- Sc2Ni3Si4 (Cmce): r2SCAN meta-GGA volume of the unit cell (Z = 4) 483.1 Å³
- Sc3SbTe3 (Pm-3m): r²SCAN+rVV10 unit cell volume (7 atoms) 196.1 Å³
- TiWCB (R3m): PET-MAD-S 1.6 (machine-learned potential) cell volume (hexagonal axes, Z = 3) 128.1 Å³, volume per atom 10.67 Å³
- selenospinel CuRh2Se4: r2SCAN meta-GGA cell volume 1094 Å³, number of formula units Z 8, volume per atom 19.53 Å³
- D023 ZrAl3 (I4/mmm): EAM (force field) unit cell volume 295.6 Å³, number of formula units Z 4
- CoNi (P63/mmc): BLYP conventional cell volume (Z = 2) 44.97 Å³
- Na2InSbI5Br (P1): DFT (PBEsol) unit cell volume 384.4 Å³, number of atoms in the cell 10
- pyrite-type OsS2 (Pa-3): r²SCAN+D3 unit cell volume 177.2 Å³, number of formula units Z 4
- Sc5Co4Pb (P4/mmm): DFT (PBEsol) cell volume 164.5 Å³, number of atoms in the cell 10, volume per atom 16.45 Å³
- SnW3Se6Te2 (Pm): PBE+D3(BJ) unit-cell volume 271.6 Å³, number of formula units Z 1, volume per atom 22.64 Å³
- LiAl2O2N (Pnnm): r²SCAN+rVV10 unit cell volume (24 atoms) 242.2 Å³
- PdCuZn3 (I4mm): r2SCAN meta-GGA unit cell volume 133.7 Å³, number of formula units Z 2, volume per atom 13.37 Å³
- Li2MoO4 (R-3): revPBE volume of the conventional unit cell (hexagonal axes, 126 atoms) 1851 Å³, volume per atom 14.69 Å³
- CuAu-ordered In0.5Ga0.5Sb (P-4m2): DFT (PBE) cell volume V (4 atoms) 131.8 Å³
- Pd6Ge2S (P-62m): r2SCAN meta-GGA conventional cell volume (Z = 1) 134.5 Å³
- C16H17AlBrNS (P-1): r²SCAN+rVV10 cell volume V 763.7 Å³, number of atoms in the cell 74
- Al3Ta3N8 (Pm): MACE-MPA-0 (machine-learned potential) volume of the conventional unit cell 186.1 Å³, number of formula units Z 1
- NbMoRh2Pt2Zn2 (C222): DFT (PBEsol) volume of the conventional unit cell 230.3 Å³, number of formula units Z 2, volume per atom 14.40 Å³
- Ag3Au3O4 (R-3m): HSE06 hybrid DFT unit cell volume (hexagonal axes) 516.9 Å³, number of formula units Z 3
- TiVW (P4/nmm): r2SCAN meta-GGA volume of the conventional unit cell 91.95 Å³, number of formula units Z 2
- AlHS2 (Pmn2_1): r2SCAN meta-GGA cell volume V (Z = 2) 139.0 Å³, volume per atom 17.37 Å³
- Ba2BiSbO6 (Fm-3m): MACE-MPA-0+D3(BJ) (machine-learned potential) unit cell volume (40 atoms) 644.6 Å³
- SmPdIn (P-62m): r2SCAN meta-GGA unit cell volume (9 atoms) 202.7 Å³, volume per atom 22.52 Å³
- BaY4In5 (P4/mmm): r²SCAN+SOC unit-cell volume (Z = 1) 285.2 Å³
- Ta2Nb3CN4 (P-6m2): BEEF-vdW unit cell volume (Z = 1) 111.0 Å³
- AgNiO4 (Amm2): DFT (PBE) unit-cell volume (12 atoms) 128.5 Å³
- BaMg2 (Fd-3m): r²SCAN+rVV10 volume of the conventional unit cell (Z = 8) 811.7 Å³
- ordered Ti4Mo0.5W0.5Rh3 (I4/mmm): MACE-MPA-0 (machine-learned potential) cell volume V (32 atoms) 487.8 Å³
- CdZnPbO4 (P2/m): DFT (PBEsol) unit cell volume (14 atoms) 179.6 Å³
- Cd4HgTe5 (R3m): r2SCAN meta-GGA volume of the unit cell (hexagonal axes) 1059 Å³, number of formula units Z 3
- Rh (Fm-3m): DFT-LDA unit-cell volume (4 atoms) 53.32 Å³, volume per atom 13.33 Å³
- MgZn4O5 (I-4): DFT (PBEsol) cell volume (20 atoms) 236.9 Å³, volume per atom 11.84 Å³